First-principles data

CSi$_{13}$ in R3
functional: PET-OMAD-S (machine-learned potential)
cell volume V (hexagonal axes): 764.3 Å³
number of formula units Z: 3
volume per atom: 18.20 Å³

Pd2Pt3Ag4 in Fmm2
functional: HSE06 hybrid DFT
volume of the conventional unit cell (36 atoms): 575.8 Å³

CrZr$_{31}$O$_{15}$N$_{33}$ in P1
functional: r2SCAN meta-GGA
cell volume: 1040 Å³
number of formula units Z: 1

Al$_3$As$_2$Sb in C222
functional: LAK
unit cell volume: 619.5 Å³
number of atoms in the cell: 24
volume per atom: 25.81 Å³

Fe$_5$WSi$_4$ in P4/mmm
functional: DFT (PBEsol)
cell volume V: 106.7 Å³
number of formula units Z: 1

K$_3$GaTe$_3$ in P2$_1$/c
functional: DFT (PBE)
unit cell volume (Z = 4): 1124 Å³
volume per atom: 40.15 Å³

HfSn$_2$S$_5$Se in P3m1
functional: DFT-LDA
volume of the conventional unit cell: 196.4 Å³
number of atoms in the cell: 9

K$_2$Na$_2$SeTe in P4mm
functional: PBEsol+SOC
volume of the unit cell: 187.6 Å³
number of formula units Z: 1

Hf$_4$N in Pm$\bar{3}$m
functional: HSE03
unit cell volume: 91.57 Å³
number of atoms in the cell: 5
volume per atom: 18.31 Å³

Ti$_2$MnIn in Cmmm
functional: DFT (PBEsol)
remark: doubtful: it relaxed to a cell whose proportions differ from the given one's by over 8%
unit cell volume: 124.7 Å³
number of atoms in the cell: 8
volume per atom: 15.59 Å³

Bi$_7$SbO$_4$S$_8$ in I4mm
functional: r2SCAN+D3(BJ)
unit-cell volume: 857.6 Å³
number of atoms in the cell: 40

Al$_2$Si$_2$O$_7$ in C2/c
functional: HSE06 hybrid DFT
unit cell volume (44 atoms): 464.2 Å³
volume per atom: 10.55 Å³

Cu13Ga2 in P-1
functional: r2SCAN meta-GGA
unit cell volume: 177.3 Å³
number of atoms in the cell: 15

MnIn$_6$Cl$_8$ in R$\bar{3}$
functional: r2SCAN+U+rVV10
unit cell volume (hexagonal axes): 1294 Å³
number of formula units Z: 3

Nd3AsSe3 in R3c
functional: r2SCAN+rVV10
unit-cell volume (hexagonal axes, Z = 6): 1059 Å³

In$_5$As$_3$Sb$_2$ in C2
functional: PET-OMAD-S+D3(BJ) (machine-learned potential)
unit cell volume (20 atoms): 592.2 Å³
volume per atom: 29.61 Å³